Simulation summary

* C17H14CuN3S (P-1): r²SCAN+rVV10 number of electrons in occupied 2p states per C atom 2.7, C 2p-band center vs. VBM (occupied states) -5.82 eV, number of electrons in occupied 3p states per S atom 4.3, S 3p-band center vs. VBM (occupied states) -3.90 eV
* Ruddlesden-Popper strontium orthostannate (I4/mmm), oxygen interstitial: r²SCAN with HSE06 band edges (1+/0) donor level above the valence band 0.88 eV, (1+/0) donor level below the conduction band 3.63 eV, (0/2−) transition level above the valence band 2.53 eV, (0/2−) transition level below the conduction band 1.98 eV
* Sc3Ir2Ga9 (Immm): r²SCAN volume per atom 16.4 Å3/atom
* Cl6MgRb4 (R-3c): r²SCAN+rVV10 average Bader charge of Rb 0.86 e, average Bader charge of Mg 1.74 e, average Bader charge of Cl -0.86 e
* ScAgGe (P-62m): HSE06 with spin–orbit coupling intrinsic conductivity normalised by the relaxation time τ at 300 K 35 ×10¹⁸ per Ω m s, intrinsic conductivity normalised by the relaxation time τ at 600 K 39 ×10¹⁸ per Ω m s, intrinsic conductivity normalised by the relaxation time τ at 900 K 44 ×10¹⁸ per Ω m s
* HI2Rb (C2/c): r²SCAN+rVV10 density 3.489 g/cc, ⟨dNN⟩ 2.236 angstrom, length of lattice vector a 11.20 angstrom, lattice constant b 6.025 angstrom, c-axis length 10.72 angstrom, conventional unit cell angle β 116.5 degrees
* BeHgSe2 (Pna2_1): r²SCAN lattice dilation term of the bandgap temperature coefficient at 300 K -0.06 meV/K, zero-point lattice expansion (ZPLE) contribution to the band gap ZPR -18 meV, thermal expansion contribution to the band gap renormalization at 300 K (including zero-point expansion) -28 meV
* CaCdNb4O12 (C2/m): HSE06 (remark: doubtful: it includes the strain energy of another functional's geometry) enthalpy of mixing ΔH_mix from the P-31m end members CaNb2O6 and CdNb2O6 1.260 meV/atom